First-principles data

According to r2SCAN meta-GGA, rutile ferrous fluoride (space group No. 136) has a largest site-resolved magnetic moment of 3.39 μB, a spontaneous magnetization of 0.00 T and a magnetic energy difference ΔE = E_other − E_FM (lowest-energy other order) of -34 meV per magnetic atom. When it is measured, the ordered moment is 4 μB (for Fe, 23 K). When FeF2 (amorphous) is measured, the saturation moment per atom is 1.3 μB (film, approximate; saturated at high field, below 21 K, magnetization).

At the r2SCAN meta-GGA level, ordered Hf1.5Ti0.5Ge (space group No. 131) shows a largest site-resolved magnetic moment of 0.90 μB, a spontaneous magnetization of 0.00 T, an absolute DOS spin polarization at E_F of 0.0 % and a magnetic energy difference ΔE = E_other − E_FM (lowest-energy other order) of -80 meV per magnetic atom.

According to r²SCAN+U+rVV10, K3MnBr5 (space group P63/mcm) has a largest site-resolved magnetic moment of 4.59 μB, a spontaneous magnetization of 0.00 T and a magnetic energy difference ΔE = E_other − E_FM (lowest-energy other order) of -1 meV per magnetic atom.

At the r2SCAN meta-GGA level, CaGdI5 (space group P1) (remark: the magnetic order is undecided) shows a largest site-resolved magnetic moment of 7.01 μB, a spontaneous magnetization of 0.20 T and a magnetic energy difference ΔE = E_other − E_FM (lowest-energy other order) of 0.0 meV per magnetic atom.

At the r²SCAN+U level, ReMnF6 (space group No. 146) (remark: the magnetic order is undecided) shows a largest site-resolved magnetic moment of 4.30 μB, a spontaneous magnetization of 0.77 T and a magnetic energy difference ΔE = E_other − E_FM (lowest-energy other order) of 0.0 meV per magnetic atom.

At the DFT (PBE) level, VRhCl6 (space group No. 43) shows a largest site-resolved magnetic moment of 1.66 μB, a spontaneous magnetization of 0.00 T and a magnetic energy difference ΔE = E_other − E_FM (lowest-energy other order) of -3 meV per magnetic atom.

At the r2SCAN meta-GGA level, Hg4F9 (space group R-3m) shows a largest site-resolved magnetic moment of 0.57 μB, a spontaneous magnetization of 0.00 T and a magnetic energy difference ΔE = E_other − E_FM (lowest-energy other order) of -8 meV per magnetic atom.

At the r2SCAN meta-GGA level, ScMnO3 (space group No. 146) shows a largest site-resolved magnetic moment of 3.84 μB, a spontaneous magnetization of 0.86 T and a magnetic energy difference ΔE = E_other − E_FM (lowest-energy other order) of 2.4 meV per magnetic atom. Experimentally, ScMnO3 (hexagonal, P63cm) has an ordered moment of 4 μB (for Mn, 4.2 K, approximate).

At the r2SCAN meta-GGA level, B2 iron rhodium (space group No. 221) shows a largest site-resolved magnetic moment of 3.43 μB, a spontaneous magnetization of 1.92 T, an absolute DOS spin polarization at E_F of 82 % and a magnetic energy difference ΔE = E_other − E_FM (lowest-energy other order) of 56 meV per magnetic atom. When FeRh (Pm-3m) is measured, the ordered moment is 3.2 μB (CsCl type, for Fe, ferromagnetic phase, above transition, neutron diffraction) and the saturation moment per atom is 1.85 μB (CsCl-type, polycrystal, 52.0 at.% Rh; high-temperature ferromagnetic phase, extrapolated to 0 K, magnetization).

At the r2SCAN meta-GGA level, B2 MgSc (space group No. 221) shows a largest site-resolved magnetic moment of 0.13 μB and an absolute DOS spin polarization at E_F of 1 %.

According to DFT (PBE), Al6Cu3Ce (space group No. 38) has a largest site-resolved magnetic moment of 0.63 μB, a spontaneous magnetization of 0.05 T, an absolute DOS spin polarization at E_F of 46 % and a magnetic energy difference ΔE = E_other − E_FM (lowest-energy other order) of 3 meV per magnetic atom.

According to DFT-LDA, Sc5B6 (space group P-6m2) has a largest site-resolved magnetic moment of 0.22 μB, a spontaneous magnetization of 0.04 T, an absolute DOS spin polarization at E_F of 14 % and a magnetic energy difference ΔE = E_other − E_FM (lowest-energy other order) of 0.0 meV per magnetic atom.

According to r²SCAN+U, Al2Fe3CoO8 (space group No. 44) has a largest site-resolved magnetic moment of 3.98 μB, a spontaneous magnetization of 0.24 T and a magnetic energy difference ΔE = E_other − E_FM (lowest-energy other order) of -65 meV per magnetic atom.

At the r2SCAN meta-GGA level, CaCrF6 (space group R-3) shows a largest site-resolved magnetic moment of 1.62 μB, a spontaneous magnetization of 0.20 T and a magnetic energy difference ΔE = E_other − E_FM (lowest-energy other order) of 1 meV per magnetic atom.

According to PBE+U, LiCoS2O8 (space group No. 12) has a largest site-resolved magnetic moment of 2.88 μB, a spontaneous magnetization of 0.00 T and a magnetic energy difference ΔE = E_other − E_FM (lowest-energy other order) of -29 meV per magnetic atom.

According to r2SCAN meta-GGA, Fe3MnCsF12 (space group No. 160) has a largest site-resolved magnetic moment of 4.01 μB and a spontaneous magnetization of 0.00 T.